Q: What does r²SCAN give for Cs2NaNbF6 (Fm-3m)?
A: The unit-cell volume (Z = 4) is 701.2 Å³ and the volume per atom is 17.53 Å³.

Q: What does r²SCAN+rVV10 give for BaZn3Se4 (P3121)?
A: The unit-cell volume (Z = 3) is 611.3 Å³.

Q: What does PET-OMat-S (machine-learned potential) give for PrIrSi (P4/nmm)?
A: The unit-cell volume (Z = 2) is 126.3 Å³.

Q: What does GFN1-xTB (tight binding) give for 1T-TiS2 (remark: doubtful: it relaxed to a cell whose proportions differ from the given one's by over 8%)?
A: The unit-cell volume is 51.95 Å³, the number of formula units Z is 1 and the volume per atom is 17.32 Å³.

Task: estimate the r²SCAN result for H4MnNBr3 (P63) (remark: not the ground state).
Answer: unit-cell volume 324.1 Å³ and number of atoms in the cell 18

Task: estimate the GGA-PBEsol result for Mg2Pd3O8 (P63mc).
Answer: unit-cell volume (26 atoms) 287.0 Å³

Q: What does HSE give for K2NiF4-type Ca2SiO4?
A: The unit-cell volume is 148.4 Å³ and the number of atoms in the cell is 14.

Task: estimate the MACE-MPA-0 (machine-learned potential) result for LaEr2Tl (P4/mmm).
Answer: unit-cell volume 122.0 Å³, number of formula units Z 1 and volume per atom 30.51 Å³

Task: estimate the r²SCAN result for Ba7GeN6 (Pbcn).
Answer: unit-cell volume 1234 Å³, number of atoms in the cell 56 and volume per atom 22.04 Å³

Q: What does GGA-PBE give for BaRuGe (P4/nmm)?
A: The unit-cell volume is 168.1 Å³ and the number of atoms in the cell is 6.

Task: estimate the HSE result for Li2CuAsS4 (I-42m).
Answer: unit-cell volume 310.7 Å³, number of formula units Z 2 and volume per atom 19.42 Å³

Task: estimate the EAM (force field) result for WMo (R-3m).
Answer: unit-cell volume (hexagonal axes) 380.7 Å³ and number of atoms in the cell 24

Q: What does EAM (force field) give for Fe2PtNi (R3m)?
A: The unit-cell volume (hexagonal axes) is 145.0 Å³ and the number of formula units Z is 3.

Task: estimate the r²SCAN result for RhSnSb (F-43m).
Answer: unit-cell volume 261.1 Å³ and number of formula units Z 4

Q: What does r²SCAN give for Zn3P2S8 (I-4m2)?
A: The unit-cell volume (26 atoms) is 589.4 Å³.

Task: estimate the DFT-LDA result for Ta2MoSi6 (C222).
Answer: unit-cell volume 246.7 Å³ and number of formula units Z 2

Task: estimate the PET-MAD-S 1.6 (machine-learned potential) result for PbHg2MgS4 (I-4).
Answer: unit-cell volume (16 atoms) 437.5 Å³

Task: estimate the r²SCAN+rVV10 result for Ba2SrBr6 (Immm).
Answer: unit-cell volume 648.7 Å³, number of formula units Z 2 and volume per atom 36.04 Å³

Q: What does GGA-PBEsol give for ThSbTe (P4/nmm)?
A: The unit-cell volume is 173.2 Å³, the number of atoms in the cell is 6 and the volume per atom is 28.87 Å³.

Task: estimate the PET-OMAD-S (machine-learned potential) result for SrCaLi2P2 (P-3m1).
Answer: unit-cell volume (6 atoms) 119.6 Å³

Q: What does r²SCAN give for Ba3MgN (P63/mmc)?
A: The unit-cell volume (Z = 2) is 391.8 Å³.

Task: estimate the SevenNet-0 (machine-learned potential) result for rock-salt CdTe (Fm-3m).
Answer: unit-cell volume 231.8 Å³ and number of atoms in the cell 8

Q: What does r²SCAN+D3(BJ) give for C6H22Br4N2Sn (P-1)?
A: The unit-cell volume is 397.6 Å³ and the number of formula units Z is 1.

Task: estimate the r²SCAN result for TmCo2Ga3 (Cmcm).
Answer: unit-cell volume 366.2 Å³ and number of formula units Z 4

Q: What does rev-vdW-DF2 give for WPtS4 (P-6m2)?
A: The unit-cell volume (6 atoms) is 112.2 Å³ and the volume per atom is 18.70 Å³.

Task: estimate the MACE-MPA-0 (machine-learned potential) result for Ba2CaBiO6 (R-3).
Answer: unit-cell volume (hexagonal axes, Z = 3) 513.1 Å³

Q: What does LDA+U give for Cs3VO4 (I-42m)?
A: The unit-cell volume (Z = 2) is 377.4 Å³.

Q: What does GGA-PBEsol give for Zn5Sc3 (Cmmm)?
A: The unit-cell volume is 271.0 Å³ and the number of atoms in the cell is 16.

Task: estimate the r²SCAN+rVV10 result for Bi2TeSe5 (P21/m).
Answer: unit-cell volume (16 atoms) 468.0 Å³ and volume per atom 29.25 Å³

Q: What does GGA-PBE give for TaP (P63/mmc)?
A: The unit-cell volume (Z = 2) is 63.34 Å³.

Q: What does r²SCAN give for Cs2RbPO4 (Imm2)?
A: The unit-cell volume is 346.9 Å³, the number of formula units Z is 2 and the volume per atom is 21.68 Å³.

Task: estimate the SG4 result for Ca2ZnSb2 (C2/m).
Answer: unit-cell volume 524.7 Å³, number of formula units Z 4 and volume per atom 26.23 Å³